[PBEsol] AlBSb2 (Pmn21): lowest optical phonon frequency at Γ (imaginary shown as negative) = 26.56 cm-1
[PBEsol] CdO6PtSn2 (Cmmm), -0.75% uniaxial strain along [001]: lowest optical phonon frequency at Γ (imaginary shown as negative) = 59.58 cm-1
[PET-OMat-S (machine-learned potential)] Nb4Rh4SbSn3 (P-43m): lowest optical phonon frequency at Γ (imaginary shown as negative) = 94.69 cm-1
[r2SCAN] Ge4MoW (Cmmm): lowest optical phonon frequency at Γ (imaginary shown as negative) = 130.6 cm-1
[r2SCAN] Mg5S2Te4Zn (P3m1): lowest optical phonon frequency at Γ (imaginary shown as negative) = 24.69 cm-1
[r2SCAN] Cd6S5Se (P-3m1): lowest optical phonon frequency at Γ (imaginary shown as negative) = 39.25 cm-1
[MACE-MPA-0 (machine-learned potential)] AuBaIn5 (P4/mmm): lowest optical phonon frequency at Γ (imaginary shown as negative) = 27.24 cm-1
[optB88-vdW] fluorite-type Cl2Sr: lowest optical phonon frequency at Γ (imaginary shown as negative) = 148.0 cm-1
[PBEsol] CsF6KP (P3m1): lowest optical phonon frequency at Γ (imaginary shown as negative) = 47.77 cm-1
[r2SCAN] Au2Ca2F2SeTe (P4mm), on the lattice of Ca2Ag2SeTeF2: lowest optical phonon frequency at Γ (imaginary shown as negative) = -67.82 cm-1
[PBEsol] F5ScSr (P-1): lowest optical phonon frequency at Γ (imaginary shown as negative) = -137.9 cm-1, mean high-frequency relative permittivity = 2.357, isotropically averaged refractive index n(λ → ∞) = 1.535
[HSE06] CuRh2Zr (Fm-3m): lowest optical phonon frequency at Γ (imaginary shown as negative) = 161.4 cm-1
[PBEsol] CaCs2I4 (I4/mmm), -0.8% biaxial strain in the (001) plane: lowest optical phonon frequency at Γ (imaginary shown as negative) = 16.80 cm-1, mean high-frequency relative permittivity = 3.280, isotropically averaged refractive index n(λ → ∞) = 1.811, optical birefringence (extraordinary minus ordinary) = -0.013
[PBEsol] BeSe (P4_2/mnm): lowest optical phonon frequency at Γ (imaginary shown as negative) = 36.75 cm-1, mean κ_lat (T = 300 K) = 39.06 W m-1 K-1, κ_ph(300 K) perpendicular to the c axis = 31.77 W m-1 K-1, c-axis phonon thermal conductivity κ_ph at T = 300 K = 53.66 W m-1 K-1, isotopically pure lattice thermal conductivity κ_pure at 300 K, averaged over x, y and z = 51.07 W m-1 K-1
[PBEsol] Pb7Se5Te2 (R-3m): lowest optical phonon frequency at Γ (imaginary shown as negative) = 24.30 cm-1
[r2SCAN] Ga2N4ScY (P4mm): lowest optical phonon frequency at Γ (imaginary shown as negative) = -244.9 cm-1
[MACE-MPA-0 (machine-learned potential)] Ag2GeTe4Zn (I-4), +2.4% shear strain between [100] and [001]: lowest optical phonon frequency at Γ (imaginary shown as negative) = 30.91 cm-1
[r2SCAN] AlLi2 (Cmmm): lowest optical phonon frequency at Γ (imaginary shown as negative) = 106.2 cm-1
[LDA] HgP2 (P63/mmc): lowest optical phonon frequency at Γ (imaginary shown as negative) = 17.85 cm-1
[PET-MAD-S 1.6 (machine-learned potential)] BiVZn (I4/mmm): lowest optical phonon frequency at Γ (imaginary shown as negative) = 39.05 cm-1
[MACE-MPA-0 (machine-learned potential)] Fe2Nb3W (P4/mmm): lowest optical phonon frequency at Γ (imaginary shown as negative) = 77.84 cm-1
[PBEsol] AgBr3ILi3 (Cm): lowest optical phonon frequency at Γ (imaginary shown as negative) = 36.54 cm-1, mean high-frequency relative permittivity = 3.379, isotropically averaged refractive index n(λ → ∞) = 1.838
[PET-MAD-S 1.6+D3(BJ) (machine-learned potential)] AsCuGa2S2 (I-4m2), -1% uniaxial strain along [100]: lowest optical phonon frequency at Γ (imaginary shown as negative) = 71.59 cm-1
[r2SCAN+D3(BJ)-ATM] CdMg2Te4Zn (Pmm2): lowest optical phonon frequency at Γ (imaginary shown as negative) = 35.75 cm-1, mean high-frequency relative permittivity = 6.171, isotropically averaged refractive index n(λ → ∞) = 2.484
[HSE06] I6MnNa2Sn (R3): lowest optical phonon frequency at Γ (imaginary shown as negative) = 37.33 cm-1
[PET-OMat-S (machine-learned potential)] CN3TaZr3 (Pmm2): lowest optical phonon frequency at Γ (imaginary shown as negative) = 98.93 cm-1
[PBEsol] BCuGaNaO4 (I-4), on the lattice of CuAgGaBO4: lowest optical phonon frequency at Γ (imaginary shown as negative) = 46.62 cm-1
[r2SCAN] RhCu2In (P4/mmm): lowest optical phonon frequency at Γ (imaginary shown as negative) = 124.2 cm-1
[SevenNet-0 (machine-learned potential)] C3Si2Ti (Imm2): lowest optical phonon frequency at Γ (imaginary shown as negative) = 194.9 cm-1
[LDA] Cd2SSeTe2Zn2 (Pm): lowest optical phonon frequency at Γ (imaginary shown as negative) = 29.91 cm-1
[PET-MAD-S 1.6 (machine-learned potential)] Cd2HgSe2Te (P3m1): lowest optical phonon frequency at Γ (imaginary shown as negative) = 23.47 cm-1, mean κ_lat (T = 300 K) = 1.111 W m-1 K-1, κ_ph(300 K) perpendicular to the c axis = 1.247 W m-1 K-1, c-axis phonon thermal conductivity κ_ph at T = 300 K = 0.840 W m-1 K-1, isotopically pure lattice thermal conductivity κ_pure at 300 K, averaged over x, y and z = 1.117 W m-1 K-1
[PET-OMat-S (machine-learned potential)] BaCaCdP2 (Cmc21): lowest optical phonon frequency at Γ (imaginary shown as negative) = 60.41 cm-1